PET-OMAD-S (machine-learned potential) run on trigonal AlGaP₂ (P3m1, no. 156) finished: cell volume = 81.21 Å³, number of atoms in the cell = 4